Simulation summary

With r2SCAN, we obtain for Ti3IrO (Cmcm, No. 63) a real part of the relative permittivity at 633 nm of 1.7 and an imaginary part of the dielectric function at 633 nm of 22.
Calculations on Ag3Au2Sn (Fddd) with r2SCAN yield a real part of the relative permittivity at 633 nm of -15 and an imaginary part of the dielectric function at 633 nm of 14.
Calculations on Pd8Sn2P (C2/m) with r2SCAN yield a real part of the relative permittivity at 633 nm of -4.6 and an imaginary part of the dielectric function at 633 nm of 18.
With r2SCAN+rVV10, we obtain for EuSe (Pm-3m, No. 221) a real part of the relative permittivity at 633 nm of 6.7 and an imaginary part of the dielectric function at 633 nm of 0.96.
Calculations on TaNbMoFe (F-43m) with r2SCAN yield a real part of the relative permittivity at 633 nm of 3.2 and an imaginary part of the dielectric function at 633 nm of 51.
Calculations on LaPdAg2 (Cmcm, No. 63) with r2SCAN yield a real part of the relative permittivity at 633 nm of -3.9 and an imaginary part of the dielectric function at 633 nm of 14.
With r2SCAN, we obtain for Sc8Ru2Al (Imm2, No. 44) a real part of the relative permittivity at 633 nm of 4.6 and an imaginary part of the dielectric function at 633 nm of 22.
With r2SCAN, we obtain for La2PtAg (P2_1/m, No. 11) a real part of the relative permittivity at 633 nm of -4.6 and an imaginary part of the dielectric function at 633 nm of 11.
Calculations on SrAuZnSn2 (I-4m2, No. 119) with r2SCAN yield a real part of the relative permittivity at 633 nm of 7.3 and an imaginary part of the dielectric function at 633 nm of 19.
Calculations on YMg15 (P-6m2, No. 187) with r2SCAN yield a real part of the relative permittivity at 633 nm of -25 and an imaginary part of the dielectric function at 633 nm of 13.
With r2SCAN, we obtain for Pd2CuAl3 (P-3m1, No. 164) a real part of the relative permittivity at 633 nm of -1.3 and an imaginary part of the dielectric function at 633 nm of 8.8.
Calculations on BaRuAsF (P4/nmm, No. 129) with r2SCAN yield a real part of the relative permittivity at 633 nm of 11 and an imaginary part of the dielectric function at 633 nm of 20.
With r2SCAN, we obtain for TiPd6Au2 (C2/m, No. 12) a real part of the relative permittivity at 633 nm of -8.1 and an imaginary part of the dielectric function at 633 nm of 29.
With r2SCAN, we obtain for Ba2Ag6InAl (C2/m) a real part of the relative permittivity at 633 nm of -9.5 and an imaginary part of the dielectric function at 633 nm of 13.
Calculations on YZr4Co5 (P4/mmm, No. 123) with r2SCAN yield a real part of the relative permittivity at 633 nm of 10 and an imaginary part of the dielectric function at 633 nm of 17.
With r2SCAN, we obtain for Pd5Cu2Au (I4/mmm, No. 139) a real part of the relative permittivity at 633 nm of -12 and an imaginary part of the dielectric function at 633 nm of 17.
With r2SCAN, we obtain for Nb4NiSi (I422) a real part of the relative permittivity at 633 nm of 4.8 and an imaginary part of the dielectric function at 633 nm of 22.
With r2SCAN, we obtain for ZnGaSn (F-43m, No. 216) a real part of the relative permittivity at 633 nm of -34 and an imaginary part of the dielectric function at 633 nm of 19.
With r2SCAN, we obtain for SrPdAuZn (R3m, No. 160) a real part of the relative permittivity at 633 nm of -8.9 and an imaginary part of the dielectric function at 633 nm of 6.1.
With r2SCAN, we obtain for Ba2Pd2In (C2/c, No. 15) a real part of the relative permittivity at 633 nm of -4.8 and an imaginary part of the dielectric function at 633 nm of 14.
With r2SCAN, we obtain for Pd2RhSn (P4/mmm, No. 123) a real part of the relative permittivity at 633 nm of -3.2 and an imaginary part of the dielectric function at 633 nm of 27.
Calculations on Sn4BiSbTe2 (P2/m, No. 10) with r2SCAN+rVV10 yield a real part of the relative permittivity at 633 nm of -20 and an imaginary part of the dielectric function at 633 nm of 34.
With r2SCAN, we obtain for Ca6AuGa5 (Cmmm, No. 65) a real part of the relative permittivity at 633 nm of -11 and an imaginary part of the dielectric function at 633 nm of 11.
With r2SCAN, we obtain for Nb3Mo3Si2 (R32) a real part of the relative permittivity at 633 nm of 8.2 and an imaginary part of the dielectric function at 633 nm of 31.